Simulation summary

compound & space group & method & remark & result \\
\hline
common salt & - & PBE & - & volume of the conventional unit cell 185.0 Å³; number of atoms in the cell 8 \\
Mg$_{2}$Pd$_{2}$Zn$_{3}$ & C2/m & r2SCAN & - & volume of the conventional unit cell 226.9 Å³; number of atoms in the cell 14 \\
zirconium(IV) oxide & P4$_{2}$/nmc & rigid-ion Morse (force field) & doubtful: this method may have relaxed the cell to another structure than the given one & cell volume V (6 atoms) 66.04 Å³ \\
CoNi$_{2}$Cu$_{3}$ & Pm & PET-OMat-S (machine-learned potential) & - & cell volume V (6 atoms) 67.44 Å³ \\
ordered CuCl$_{0.75}$Br$_{0.25}$ & P4/mmm & SevenNet-0 (machine-learned potential) & - & cell volume (8 atoms) 136.6 Å³ \\
Ca11Si9As16 & P1 & HSE06 & - & volume of the conventional unit cell 850.3 Å³; number of formula units Z 1 \\
CsLu$_{2}$CAs & P4mm & PET-OMAD-S (machine-learned potential) & - & cell volume 156.7 Å³; number of atoms in the cell 5 \\
CdTiTeO$_{6}$ & P312 & HSE06 & - & conventional cell volume (9 atoms) 111.2 Å³ \\
La3Sn & Pm-3n & r2SCAN & - & unit cell volume (Z = 2) 270.2 Å³ \\
ZnRh$_{2}$ & Fd-3m & PBEsol & - & cell volume V (24 atoms) 357.5 Å³ \\
V$_{8}$MoCr$_{2}$ & C2/m & r2SCAN & - & cell volume V (Z = 2) 290.6 Å³; volume per atom 13.21 Å³ \\
Mo$_{3}$Ni$_{2}$ & C2/m & r2SCAN & - & volume of the conventional unit cell (10 atoms) 134.6 Å³; volume per atom 13.46 Å³ \\
Cs$_{2}$TlTaSe$_{4}$ & I-42m & rev-vdW-DF2 & - & volume of the conventional unit cell 591.3 Å³; number of atoms in the cell 16 \\
calcite-type AlBO3 & R-3c & HSE06 & - & unit cell volume (hexagonal axes) 236.7 Å³; number of formula units Z 6 \\
Li$_{2}$GeSSe$_{2}$ & Cmc2$_{1}$ & PBEsol & - & volume of the conventional unit cell 534.2 Å³; number of atoms in the cell 24; volume per atom 22.26 Å³ \\
RhPb & P6/mmm & optB86b-vdW & - & unit cell volume 126.4 Å³; number of formula units Z 3; volume per atom 21.07 Å³ \\
iron monoboride & Pnma & PBEsol & - & conventional cell volume 61.87 Å³; number of formula units Z 4 \\
MgCu$_{2}$SiSeTe$_{3}$ & Cm & HSE06 & - & unit cell volume 423.7 Å³; number of formula units Z 2 \\
Gd2IrPdSi2 & Pmc21 & PBE+U & - & unit cell volume 229.0 Å³; number of atoms in the cell 12 \\
cadmium silicon diphosphide & I-42d & PBEsol, at 300 K with vibrations, on the crystal relaxed again in that & - & conventional cell volume 336.8 Å³; number of formula units Z 4 \\
V2Ga & I4/mmm & r2SCAN & - & unit-cell volume (Z = 2) 83.64 Å³ \\
NiIrSi$_{2}$ & Pmc2$_{1}$ & r2SCAN & - & unit-cell volume (Z = 2) 105.0 Å³ \\
Rh$_{3}$Co$_{4}$ & R3m & MACE-MPA-0 (machine-learned potential) & - & cell volume V (hexagonal axes, 21 atoms) 266.3 Å³ \\
ordered Sn$_{0.25}$Ge$_{0.25}$Si$_{0.5}$O$_{2}$ & Pmmm & MACE-MPA-0+D3(BJ) (machine-learned potential) & - & unit cell volume (12 atoms) 113.7 Å³; volume per atom 9.477 Å³ \\
Zr2TiGeO8 & I-4 & r2SCAN & - & cell volume 254.9 Å³; number of formula units Z 2 \\
rhombohedral moly disulfide & - & r²SCAN+D3(BJ) & - & unit cell volume (hexagonal axes, Z = 3) 160.6 Å³ \\
NbAu$_{2}$ & P6/mmm & r2SCAN & - & cell volume V 51.70 Å³; number of formula units Z 1 \\
Ti$_{5}$NbRu$_{6}$ & Immm & r2SCAN & - & conventional cell volume 351.5 Å³; number of atoms in the cell 24; volume per atom 14.65 Å³ \\
Mo$_{3}$NbN$_{4}$ & Cmmm & PBEsol & - & unit-cell volume (Z = 2) 160.0 Å³; volume per atom 9.997 Å³ \\
InBSb$_{2}$ & P3m1 & PBE & - & unit cell volume (Z = 1) 106.0 Å³; volume per atom 26.50 Å³ \\
Ge5SnN8 & Pm & PBEsol & - & cell volume (14 atoms) 183.8 Å³ \\
zinc-blende palladium monohydride & - & r2SCAN & - & cell volume (Z = 4) 74.40 Å³; volume per atom 9.300 Å³ \\